We ran r2SCAN+rVV10 with independent particles and r2SCAN+rVV10's gap on SbSeI in Pnma, orthorhombic and found that its independent-particle electronic dielectric constant is 11.39 and its spread in the absorption edge across light polarizations is 0.23 eV.
We ran r2SCAN+D4 with independent particles and HSE06's gap on YTeI in C2/m, monoclinic (gap: HSE06, wavelength: 589, thickness: 500) and found that its independent-particle electronic dielectric constant is 6.11.
We ran r2SCAN with independent particles and r2SCAN's gap on SnRbAs in P63mc, hexagonal (gap: own, wavelength: 589, thickness: 500) and found that its independent-particle electronic dielectric constant is 9.62.
When In2CuLiO4 in P-3m1, trigonal is calculated with an independent-particle absorption spectrum (r2SCAN, shifted to HSE06's gap), the independent-particle electronic dielectric constant is 3.95, the Δn(ω→0) in the IPA is 0.120, the long-wavelength refractive index (IPA) is 1.99, the spread in the absorption edge across light polarizations is 0.97 eV and the calculated optical absorption edge minus bandgap is 2.31 eV.
When BiTeCl in P63mc, hexagonal (gap: HSE06, wavelength: 589, thickness: 500) is calculated with r2SCAN+D4 with independent particles and HSE06's gap, the independent-particle electronic dielectric constant is 8.74.
When double perovskite MoMgBa2O6 is calculated with r2SCAN with independent particles and HSE06's gap, the independent-particle electronic dielectric constant is 4.82, the Abbe number is 17.0, the spread in the absorption edge across light polarizations is 0.00 eV and the abs. coeff. (589 nm) is 0.00 per μm.
When AuRbS in Cmcm, orthorhombic (gap: HSE06, wavelength: 589, thickness: 500) is calculated with r2SCAN+rVV10 with independent particles and HSE06's gap, the independent-particle electronic dielectric constant is 4.67.
When CaRbSb in P4/nmm, tetragonal is calculated with r2SCAN+rVV10 with independent particles and r2SCAN+rVV10's gap, the independent-particle electronic dielectric constant is 6.21 and the spread in the absorption edge across light polarizations is 0.06 eV.
We ran r2SCAN+rVV10 with independent particles and HSE06's gap on Sn2Hg3Rb2F12 in C2/m, monoclinic and found that its independent-particle electronic dielectric constant is 3.29, its spread in the absorption edge across light polarizations is 0.90 eV, its maximum theoretical power conversion efficiency (PCE) of a solar absorber layer 500 nm thick is 2.6 % and its abs. coeff. (589 nm) is 0.00 per μm.
When delafossite AlAgO2 in R-3m, rhombohedral (gap: HSE06, wavelength: 532, thickness: 500) is calculated with r2SCAN with independent particles and HSE06's gap, the independent-particle electronic dielectric constant is 4.92.
We ran an independent-particle absorption spectrum (r2SCAN+rVV10, shifted to HSE06's gap) on K2SiAs2 in Ibam and found that its independent-particle electronic dielectric constant is 6.05, its spread in the absorption edge across light polarizations is 0.38 eV and its calculated optical absorption edge minus bandgap is 0.44 eV.
We ran an independent-particle absorption spectrum (r2SCAN+rVV10, shifted to HSE06's gap) on LiB5C in P212121, orthorhombic and found that its independent-particle electronic dielectric constant is 5.90, its Δn(ω→0) in the IPA is 0.078, its long-wavelength refractive index (IPA) is 2.43, its spread in the absorption edge across light polarizations is 1.29 eV and its calculated optical absorption edge minus bandgap is 0.84 eV.
When Lu3TeS2Br3 in P21/m, monoclinic (gap: HSE06, wavelength: 589, thickness: 500) is calculated with r2SCAN+D4 with independent particles and HSE06's gap, the independent-particle electronic dielectric constant is 4.95.
When Ge4Te3I2 in P-3m1, trigonal is calculated with r2SCAN+D4 with independent particles and r2SCAN+D4's gap, the independent-particle electronic dielectric constant is 30.50 and the spread in the absorption edge across light polarizations is 0.61 eV.
We ran r2SCAN+rVV10 with independent particles and G0W0's gap on NaSnTeI in Pmm2 and found that its independent-particle electronic dielectric constant is 15.89, its spread in the absorption edge across light polarizations is 0.25 eV and its maximum theoretical power conversion efficiency (PCE) of a solar absorber layer 500 nm thick is 29.2 %.
We ran r2SCAN with independent particles and HSE06's gap on Hg6(PF6)Te4F3 in I4/m and found that its independent-particle electronic dielectric constant is 5.10, its Abbe number is 9.4, its spread in the absorption edge across light polarizations is 0.36 eV, its maximum theoretical power conversion efficiency (PCE) of a solar absorber layer 500 nm thick is 1.8 % and its abs. coeff. (589 nm) is 0.00 per μm.
When HgCsSbSe3 in Cmcm, orthorhombic (gap: own, wavelength: 2000, thickness: 500) is calculated with r2SCAN+rVV10 with independent particles and r2SCAN+rVV10's gap, the independent-particle electronic dielectric constant is 12.29.
When β-ZrNI is calculated with r2SCAN+D4 with independent particles and r2SCAN+D4's gap, the independent-particle electronic dielectric constant is 7.29 and the spread in the absorption edge across light polarizations is 0.03 eV.
When GaInMgTe4 in I-4, tetragonal is calculated with r2SCAN+rVV10 with independent particles and r2SCAN+rVV10's gap, the independent-particle electronic dielectric constant is 8.52 and the spread in the absorption edge across light polarizations is 0.25 eV.
We ran an independent-particle absorption spectrum (r2SCAN+D4, shifted to HSE06's gap) on Ti2HfSe2S4 in Cm, monoclinic and found that its independent-particle electronic dielectric constant is 12.99, its spread in the absorption edge across light polarizations is 0.43 eV, its abs. coeff. (1550 nm) is 0.00 per μm and its calculated optical absorption edge minus bandgap is 0.22 eV.
When ZnLiO in R-3m, rhombohedral is calculated with an independent-particle absorption spectrum (r2SCAN, shifted to HSE06's gap), the independent-particle electronic dielectric constant is 6.08, the Δn(ω→0) in the IPA is 0.015, the long-wavelength refractive index (IPA) is 2.47 and the calculated optical absorption edge minus bandgap is 0.72 eV.
We ran r2SCAN+rVV10 with independent particles and HSE06's gap on double perovskite ScNaCs2Cl6 and found that its independent-particle electronic dielectric constant is 2.93, its Abbe number is 39.3, its spread in the absorption edge across light polarizations is 0.00 eV and its abs. coeff. (589 nm) is 0.00 per μm.
When rock-salt-derived NbMg2N3 in C2/m, monoclinic is calculated with an independent-particle absorption spectrum (r2SCAN, shifted to HSE06's gap), the independent-particle electronic dielectric constant is 7.99, the spread in the absorption edge across light polarizations is 0.29 eV and the calculated optical absorption edge minus bandgap is 1.00 eV.
When AlSrLi3Te4 in P-43m, cubic is calculated with r2SCAN with independent particles and HSE06's gap, the independent-particle electronic dielectric constant is 4.78, the Abbe number is 11.5, the spread in the absorption edge across light polarizations is 0.00 eV, the maximum theoretical power conversion efficiency (PCE) of a solar absorber layer 500 nm thick is 2.7 % and the abs. coeff. (589 nm) is 0.00 per μm.